DFT results

| Formula | Symmetry | Theory | Result |
|---|---|---|---|
| orthorhombic AgAu2BaIn3Y2 | Amm2 | DFT-r2SCAN | field gradient Vzz (Ag) 4.33 ×10²¹ V/m²; field gradient's asymmetry (Ag) 0.64 |
| rhombohedral Hg2INaO6 | R-3 | DFT-r2SCAN | field gradient Vzz (O) 13.6 ×10²¹ V/m²; field gradient's asymmetry (O) 0.52; quadrupole coupling size (O) 8.41 MHz; highest NQR line (O) 2.41 MHz |
| ZnInMoF6 | P312 | r²SCAN+U | field gradient Vzz (Zn) 1.62 ×10²¹ V/m²; field gradient's asymmetry (Zn) 0.00; quadrupole coupling size (Zn) 4.78 MHz; highest NQR line (Zn) 1.43 MHz; field gradient Vzz (In) -2.51 ×10²¹ V/m²; field gradient's asymmetry (In) 0.00 |
| tetragonal CaGa3La2 | P4/mmm | DFT-r2SCAN | field gradient Vzz (Ca) 0.18 ×10²¹ V/m²; field gradient's asymmetry (Ca) 0.00; quadrupole coupling size (Ca) 0.177 MHz; highest NQR line (Ca) 0.038 MHz; field gradient Vzz (La) -3.18 ×10²¹ V/m²; field gradient's asymmetry (La) 0.00 |
| cubic BaBi12Pd4 | Im-3 | r²SCAN+rVV10 | field gradient Vzz (Ba) 0.00 ×10²¹ V/m²; field gradient Vzz (Pd) 0.36 ×10²¹ V/m²; field gradient's asymmetry (Pd) 0.00; quadrupole coupling size (Pd) 5.69 MHz; highest NQR line (Pd) 1.71 MHz; field gradient Vzz (Bi) 12.2 ×10²¹ V/m² |
| tetragonal AuCuZr4 | P4/mmm | DFT-r2SCAN | field gradient Vzz (Cu) -3.69 ×10²¹ V/m²; field gradient's asymmetry (Cu) 0.00; quadrupole coupling size (Cu) 19.6 MHz; highest NQR line (Cu) 9.81 MHz |
| tetragonal In5Ti2Zr | I4/mmm | DFT-r2SCAN | field gradient Vzz (Zr) 0.97 ×10²¹ V/m²; field gradient's asymmetry (Zr) 0.00; quadrupole coupling size (Zr) 4.12 MHz; highest NQR line (Zr) 1.24 MHz; field gradient Vzz (Ti) 3.32 ×10²¹ V/m²; field gradient's asymmetry (Ti) 0.00 |
| hexagonal AlCu | P-6m2 | DFT-r2SCAN | field gradient Vzz (Cu) 0.61 ×10²¹ V/m²; field gradient's asymmetry (Cu) 0.00; quadrupole coupling size (Cu) 3.23 MHz; highest NQR line (Cu) 1.62 MHz; field gradient Vzz (Al) -1.15 ×10²¹ V/m²; field gradient's asymmetry (Al) 0.00 |
| Li2HgSnSe4 | I-42m | r²SCAN+rVV10 | field gradient Vzz (Li) -0.025 ×10²¹ V/m²; field gradient's asymmetry (Li) 0.00; quadrupole coupling size (Li) 0.024 MHz; highest NQR line (Li) 0.012 MHz; field gradient Vzz (Sn) -1.92 ×10²¹ V/m²; field gradient's asymmetry (Sn) 0.00 |
| Ce2AcPt4 | Immm | DFT-r2SCAN | field gradient Vzz (Ac) 15.3 ×10²¹ V/m²; field gradient's asymmetry (Ac) 0.01 |
| hexagonal Cd3RhY10 | P63/mmc | DFT-r2SCAN | field gradient Vzz (Rh) 17.9 ×10²¹ V/m²; field gradient's asymmetry (Rh) 0.00; field gradient Vzz (Cd) 5.61 ×10²¹ V/m²; field gradient's asymmetry (Cd) 0.71 |
| rhombohedral CaN2Nb | R-3m | DFT-r2SCAN | field gradient Vzz (Ca) -2.75 ×10²¹ V/m²; field gradient's asymmetry (Ca) 0.00; quadrupole coupling size (Ca) 2.71 MHz; highest NQR line (Ca) 0.581 MHz; field gradient Vzz (Nb) -2.63 ×10²¹ V/m²; field gradient's asymmetry (Nb) 0.00 |
| orthorhombic Co2Ge | Pnma | DFT-r2SCAN | field gradient Vzz (Ge) 7.69 ×10²¹ V/m²; field gradient's asymmetry (Ge) 0.18; quadrupole coupling size (Ge) 36.5 MHz; highest NQR line (Ge) 6.06 MHz |
| hexagonal InLaPtRh | P-6m2 | DFT-r2SCAN | field gradient Vzz (Rh) -0.99 ×10²¹ V/m²; field gradient's asymmetry (Rh) 0.00; field gradient Vzz (In) 15.8 ×10²¹ V/m²; field gradient's asymmetry (In) 0.00; quadrupole coupling size (In) 295 MHz; highest NQR line (In) 49.2 MHz |
| trigonal AgO6SbW | P-31c | DFT-r2SCAN | field gradient Vzz (Ag) 1.42 ×10²¹ V/m²; field gradient's asymmetry (Ag) 0.00; field gradient Vzz (W) 9.80 ×10²¹ V/m²; field gradient's asymmetry (W) 0.00; field gradient Vzz (Sb) 1.79 ×10²¹ V/m²; field gradient's asymmetry (Sb) 0.00 |
| tetragonal GaMg2Rh2 | P4/mbm | DFT-r2SCAN | field gradient Vzz (Mg) 2.09 ×10²¹ V/m²; field gradient's asymmetry (Mg) 0.76; quadrupole coupling size (Mg) 10.1 MHz; highest NQR line (Mg) 2.76 MHz; field gradient Vzz (Rh) 3.44 ×10²¹ V/m²; field gradient's asymmetry (Rh) 0.46 |
| NaAgPbF6 | P42nm | DFT-r2SCAN | field gradient Vzz (Na) 0.46 ×10²¹ V/m²; field gradient's asymmetry (Na) 0.90; quadrupole coupling size (Na) 1.15 MHz; highest NQR line (Na) 0.645 MHz; field gradient Vzz (Ag) 2.33 ×10²¹ V/m²; field gradient's asymmetry (Ag) 0.54 |
| tetragonal HfLi2Pd2 | I4/mmm | DFT-r2SCAN | field gradient Vzz (Li) -0.01 ×10²¹ V/m²; field gradient Vzz (Hf) 10.2 ×10²¹ V/m²; field gradient's asymmetry (Hf) 0.00; quadrupole coupling size (Hf) 832 MHz; highest NQR line (Hf) 178 MHz; field gradient Vzz (Pd) -6.08 ×10²¹ V/m² |
| tetragonal Ba2LiN | P42/nmc | r²SCAN+rVV10 | field gradient Vzz (Li) -0.44 ×10²¹ V/m²; field gradient's asymmetry (Li) 0.01; quadrupole coupling size (Li) 0.422 MHz; highest NQR line (Li) 0.211 MHz; field gradient Vzz (N) 0.85 ×10²¹ V/m²; field gradient's asymmetry (N) 0.16 |
| trigonal CSbTiZr | P-3m1 | DFT-r2SCAN | field gradient Vzz (Zr) 2.98 ×10²¹ V/m²; field gradient's asymmetry (Zr) 0.00; quadrupole coupling size (Zr) 12.7 MHz; highest NQR line (Zr) 3.81 MHz; field gradient Vzz (Ti) 1.18 ×10²¹ V/m²; field gradient's asymmetry (Ti) 0.00 |
| monoclinic HfPd4Ti | C2/m | DFT-r2SCAN | field gradient Vzz (Hf) -6.60 ×10²¹ V/m²; field gradient's asymmetry (Hf) 0.43; quadrupole coupling size (Hf) 538 MHz; highest NQR line (Hf) 113 MHz; field gradient Vzz (Ti) -1.95 ×10²¹ V/m²; field gradient's asymmetry (Ti) 0.37 |
| RaSn2Cl6 | C2/m | r²SCAN+rVV10 | field gradient Vzz (Ra) 7.51 ×10²¹ V/m²; field gradient's asymmetry (Ra) 0.26; field gradient Vzz (Sn) -14.6 ×10²¹ V/m²; field gradient's asymmetry (Sn) 0.02 |
| rhombohedral FrPd2S3 | R-3m | r²SCAN+rVV10 | field gradient Vzz (Fr) -16.9 ×10²¹ V/m²; field gradient's asymmetry (Fr) 0.00; field gradient Vzz (S) -4.09 ×10²¹ V/m²; field gradient's asymmetry (S) 0.76; quadrupole coupling size (S) 6.86 MHz; highest NQR line (S) 3.75 MHz |
| orthorhombic AlCo2Ho2 | Immm | DFT-r2SCAN | field gradient Vzz (Co) 1.37 ×10²¹ V/m²; field gradient's asymmetry (Co) 0.39; quadrupole coupling size (Co) 13.9 MHz; highest NQR line (Co) 2.92 MHz; field gradient Vzz (Al) 2.61 ×10²¹ V/m²; field gradient's asymmetry (Al) 0.78 |
| tetragonal As2CaPd5Y | P4/mmm | DFT-r2SCAN | field gradient Vzz (As) 14.9 ×10²¹ V/m²; field gradient's asymmetry (As) 0.00; quadrupole coupling size (As) 112 MHz; highest NQR line (As) 55.9 MHz |
| monoclinic CoFr3O3 | P21/m | r²SCAN+U+rVV10 | field gradient Vzz (Co) 11.0 ×10²¹ V/m²; field gradient's asymmetry (Co) 0.43; quadrupole coupling size (Co) 112 MHz; highest NQR line (Co) 23.5 MHz |
| tetragonal Fe2O6Ra3 | I4/mmm | r²SCAN+U | field gradient Vzz (Fe) 1.31 ×10²¹ V/m²; field gradient's asymmetry (Fe) 0.01 |
| tetragonal Fe3NiRh12 | P4/mmm | DFT-r2SCAN | field gradient Vzz (Ni) 0.34 ×10²¹ V/m²; field gradient's asymmetry (Ni) 0.00; quadrupole coupling size (Ni) 1.32 MHz; highest NQR line (Ni) 0.661 MHz |
| Ba3Au4P2 | C2/m | r²SCAN+rVV10 | field gradient Vzz (P) -6.63 ×10²¹ V/m²; field gradient's asymmetry (P) 0.20 |
| Mg2Ni3Ir | P63/mmc | DFT-r2SCAN | field gradient Vzz (Mg) 0.56 ×10²¹ V/m²; field gradient's asymmetry (Mg) 0.00; quadrupole coupling size (Mg) 2.68 MHz; highest NQR line (Mg) 0.803 MHz; field gradient Vzz (Ni) 1.02 ×10²¹ V/m² |
| monoclinic Cl6FrK5 | C2/m | r²SCAN+rVV10 | field gradient Vzz (Fr) 3.05 ×10²¹ V/m²; field gradient's asymmetry (Fr) 0.20 |
| CeThS4 | P4/mmm | DFT-r2SCAN | field gradient Vzz (S) -1.44 ×10²¹ V/m²; field gradient's asymmetry (S) 0.88; quadrupole coupling size (S) 2.41 MHz; highest NQR line (S) 1.35 MHz |